amorphous Al43Y38Hf19 oxide | r2SCAN+rVV10 (remark: a learned potential made the glass; this method failed its lab check; its conductivities tend to be low) | Allen-Feldman thermal conductivity at 300 K 0.895 W/m-K | coefficient of thermal diffusivity at 300 K 0.375 mm²/s
non-crystalline Sn0.52In0.26Ga0.22O1.76 | r2SCAN+rVV10 (remark: a learned potential made the glass; this method failed its lab check; its conductivities tend to be low) | Allen-Feldman thermal conductivity at 300 K 0.806 W/m-K | coefficient of thermal diffusivity at 300 K 0.325 mm²/s
non-crystalline As37Se34Te29 | r2SCAN+rVV10 (remark: a learned potential made the glass; this method failed its lab check; its conductivities tend to be low) | Allen-Feldman thermal conductivity at 300 K 0.135 W/m-K | coefficient of thermal diffusivity at 300 K 0.105 mm²/s
non-crystalline Ge50Se36Si14 | r2SCAN+rVV10 (remark: a learned potential made the glass; this method failed its lab check; its conductivities tend to be low) | Allen-Feldman thermal conductivity at 300 K 0.238 W/m-K | coefficient of thermal diffusivity at 300 K 0.157 mm²/s
non-crystalline ZrO2-HfO2-SiO2 (19 mol% HfO2 and 8 mol% SiO2, balance ZrO2) | r2SCAN+rVV10 (remark: a learned potential made the glass; this method failed its lab check; its conductivities tend to be low) | Allen-Feldman thermal conductivity at 300 K 0.953 W/m-K | coefficient of thermal diffusivity at 300 K 0.383 mm²/s
amorphous Al89La11 oxynitride with 43% N | r2SCAN+rVV10 (remark: a learned potential made the glass; this method failed its lab check; its conductivities tend to be low) | Allen-Feldman thermal conductivity at 300 K 1.20 W/m-K | coefficient of thermal diffusivity at 300 K 0.524 mm²/s
non-crystalline Ta2O5-Y2O3-ZrO2 (29.1 mol% ZrO2 and 24.8 mol% Y2O3, balance Ta2O5) | r2SCAN+rVV10 (remark: a learned potential made the glass; this method failed its lab check; its conductivities tend to be low) | Allen-Feldman thermal conductivity at 300 K 0.810 W/m-K | coefficient of thermal diffusivity at 300 K 0.340 mm²/s
non-crystalline B0.4C0.55H0.05 (density 2.944 g/cm³) | r2SCAN+rVV10 (remark: a learned potential made the glass; the glass is under strong stress; this method failed its lab check; its conductivities tend to be low) | Allen-Feldman thermal conductivity at 300 K 2.00 W/m-K | coefficient of thermal diffusivity at 300 K 0.807 mm²/s
amorphous Hf51Al34Si15 oxide | r2SCAN+rVV10 (remark: a learned potential made the glass; this method failed its lab check; its conductivities tend to be low) | Allen-Feldman thermal conductivity at 300 K 0.811 W/m-K | coefficient of thermal diffusivity at 300 K 0.334 mm²/s
non-crystalline Te78As22 | r2SCAN+rVV10 (remark: a learned potential made the glass; this method failed its lab check; its conductivities tend to be low) | Allen-Feldman thermal conductivity at 300 K 0.130 W/m-K | coefficient of thermal diffusivity at 300 K 0.112 mm²/s
non-crystalline Sn0.74In0.15Zn0.11O1.815 | r2SCAN+rVV10 (remark: a learned potential made the glass; this method failed its lab check; its conductivities tend to be low) | Allen-Feldman thermal conductivity at 300 K 0.815 W/m-K | coefficient of thermal diffusivity at 300 K 0.327 mm²/s
amorphous Si68Nb27La5 oxide | r2SCAN+rVV10 (remark: a learned potential made the glass; the cells have voids; this method failed its lab check; its conductivities tend to be low) | Allen-Feldman thermal conductivity at 300 K 0.666 W/m-K | coefficient of thermal diffusivity at 300 K 0.393 mm²/s